DFT results

* SbAs5S3Se6 in Cm: vdW-DF-cx CBM effective mass 0.16 m_e
* (0001) Nb10Si6C surface in P-31m, terminated by half a layer of Nb over Nb3Si3: DFT (r2SCAN) tensile surface stress τ averaged over in-plane directions 2.3 N/m
* Ca5AuSi2 (calcium gold silicide) in I4/mcm: DFT (r2SCAN) shear modulus G 25.2 GPa, tensile modulus 63.2 GPa, Poisson's coefficient ν 0.25, mass per unit volume 3.45 g cm⁻³, bulk modulus 42.2 GPa, universal anisotropic index 0.48
* Th3Sb2F6 in P-62m: r2SCAN+rVV10 cell volume per atom 19.6 Å^3/atom
* Mg2FeAsO6 in R3, at T = 600 K: r2SCAN+U κL 5.7 W m-1 K-1, κ_lat without phonon-isotope scattering 5.7 W m-1 K-1, lattice thermal conductivity κL for 100 nm grains 4.4 W m-1 K-1, thermal diffusivity due to phonons 1.5 mm²/s, CV/V 3.87 MJ/(m³ K), heat-capacity-weighted mean anharmonic linewidth relative to frequency (%) 3.0
* BiScO4 in P2/c: DFT (r2SCAN) shear modulus G 68.9 GPa, tensile modulus 180 GPa, Poisson's coefficient ν 0.30, mass per unit volume 6.97 g cm⁻³, bulk modulus 150 GPa, universal anisotropic index 0.64
* Cu2ZnSn0.375Ge0.625S4 in I-4, randomly substituted solid solution: hybrid DFT (HSE06) calculated bandgap 1.64 eV
* Ca-Mg compound Ca3Mg in Pm-3m: DFT-PBEsol cell volume per atom 35.3 Å^3/atom
* KPbYBr6 (potassium lead yttrium bromide) in P-31c: r2SCAN+rVV10 electric field gradient (EFG) Vzz at yttrium nuclei -0.044 ×10²¹ V/m², EFG asymmetry parameter η at the Y site 0.00, electric field gradient (EFG) Vzz at bromine nuclei -11.1 ×10²¹ V/m², EFG asymmetry parameter η at the Br site 0.35, Br quadrupolar coupling magnitude 82.9 MHz, highest zero-field quadrupole resonance frequency of the Br nuclei 42.3 MHz
* Ni-Cu-Al compound Ni2CuAl in P4/mmm: DFT (r2SCAN) magnetic moment per atom 0.00 μ_B/atom
* cubic cadmium sulfide (110) on copper(I) bromide (110): r2SCAN+rVV10 (remark: not checked against measurements) Ev(CdS) - Ev(CuBr) -1.53 eV, Ec(CdS) - Ec(CuBr) -0.88 eV
* NiRh2Te2 (nickel rhodium telluride) in Ibam: DFT (r2SCAN) reflectance at 450 nm 57 %, reflectance at 550 nm 56 %, reflectance at 633 nm 57 %, reflectance at 650 nm 57 %
* SrMnZrN3 (strontium manganese zirconium nitride), (110) slab, with a thickness of about 9 Å, orientation given in the ordered crystal's own axes: hybrid DFT (HSE06) (remark: doubtful: this k-mesh is coarse for a metal) conduction band minimum below the vacuum level 2.34 eV
* KAuO (potassium gold oxide) in I4/mmm: DFT (r2SCAN) maximum phonon wavenumber 569 cm⁻¹, highest long-wavelength LO phonon frequency ωLO 569 cm⁻¹, phonon band center 214 cm⁻¹, Debye temp. (from avg. phonon frequency) 411 K, largest gap in the phonon spectrum 159 cm⁻¹, zero-point energy 39.8 meV per atom
* La2Rh2Ir3B4 (lanthanum rhodium iridium boride) in Fmmm, 193Ir Mössbauer spectrum: DFT (r2SCAN) mean IS (vs. metallic Ir) -0.01 mm/s
* HgB4O7 in Pmn21: hybrid DFT (HSE06) calculated bandgap 3.55 eV
* β-Al0.5In0.5GaO3/β-Ga2O3 (substrate: β-Ga2O3(010)): a dielectric-dependent hybrid with spin–orbit coupling Ec(β-Ga2O3) - Ec(β-Al0.5In0.5GaO3) 0.108 eV, calculated bandgap of β-Al0.5In0.5GaO3 4.691 eV, calculated bandgap of β-Ga2O3 5.041 eV
* Ti3Ni4Al2 in P-3m1: DFT (r2SCAN) interband imaginary permittivity ε″ at 3 eV 20, interband imaginary permittivity ε″ at 5 eV 8.2
* Hf2GeSb in P6_3/mmc: DFT (r2SCAN) shortest Hf–Ge bond length 2.69 Å, shortest Hf–Sb bond length 2.92 Å
* CsRbNbCl6 (cesium rubidium niobium chloride) in P-31c: hybrid DFT (HSE06) calculated minimum direct band gap 1.63 eV
* Sn2Ta2O7 (tin tantalum oxide) in P4_12_12: DFT (r2SCAN) mass per unit volume 7.73 g cm⁻³, E_coh 6.23 eV atom⁻¹ [experiment: Sn2Ta2O7 (sukulaite, Fd-3m): density 8.33 g/cm³ (synthetic)]
* P-43m Cu3NbS4(110) on Pnma YCrO3(001): r2SCAN+rVV10 d_min (film–substrate) 1.90 Å
* WC-type CrC in P-6m2: the RPA on formation and cohesion (on r2SCAN's orbitals) compound formation energy from RPA total energies -0.03 eV atom⁻¹, atomisation energy per atom within the random phase approximation (RPA) 5.39 eV atom⁻¹
* LaHfO2N in Pnma: DFT (r2SCAN) magnetic moment per atom 0.00 μ_B/atom